Task: estimate the r2SCAN+rVV10 result for F3SrTl (R3c).
Answer: conventional cell volume (hexagonal axes) 582.0 Å³ and number of formula units Z 6

Q: What does PET-OMat-S (machine-learned potential) give for Al2BGaN4 (P2/m)?
A: The conventional cell volume is 67.14 Å³ and the number of atoms in the cell is 8.

Task: estimate the r2SCAN+rVV10 result for Lu2Se4Zn (Pnma).
Answer: conventional cell volume (Z = 4) 715.1 Å³

Task: estimate the DFT (r2SCAN) result for CsH3MgN2 (Pnma).
Answer: conventional cell volume 389.2 Å³ and number of formula units Z 4

Q: What does DFT (PBE) give for GaPd3 (Pm-3m)?
A: The conventional cell volume (Z = 1) is 60.36 Å³.

Task: estimate the PET-OMAD-S (machine-learned potential) result for zinc-blende AlP (F-43m).
Answer: conventional cell volume (Z = 4) 163.7 Å³

Task: estimate the DFT (r2SCAN) result for CdGa4SSb4 (Cm).
Answer: conventional cell volume 562.8 Å³, number of formula units Z 2 and volume per atom 28.14 Å³

Task: estimate the HSE06+D3 result for HgInGaS4 (I-4).
Answer: conventional cell volume (14 atoms) 329.6 Å³

Q: What does DFT (r2SCAN) give for AlInS2Te2Zn (C2)?
A: The conventional cell volume is 388.4 Å³ and the number of atoms in the cell is 14.

Q: What does PET-OMat-S (machine-learned potential) give for Cd2ClI5Mg4P2 (I4/mmm)?
A: The conventional cell volume is 780.7 Å³, the number of atoms in the cell is 28 and the volume per atom is 27.88 Å³.

Task: estimate the DFT (PBEsol) result for AgBO2 (I-42d).
Answer: conventional cell volume (16 atoms) 146.1 Å³

Q: What does DFT (r2SCAN) give for C3GaNSi3 (Pm)?
A: The conventional cell volume is 84.14 Å³ and the number of atoms in the cell is 8.

Task: estimate the DFT (r2SCAN) result for Ca3Ag2Zn4 (C2/m).
Answer: conventional cell volume (18 atoms) 400.1 Å³ and volume per atom 22.23 Å³

Q: What does DFT (r2SCAN) give for Dy6O36Pr17Sc (P1)?
A: The conventional cell volume (Z = 1) is 1006 Å³.

Task: estimate the DFT (PBEsol) result for Ca4CuNi (Pmn2_1).
Answer: conventional cell volume (12 atoms) 340.4 Å³ and volume per atom 28.37 Å³

Q: What does HISS give for V4FeMo3 (Fmmm)?
A: The conventional cell volume is 429.9 Å³ and the number of formula units Z is 4.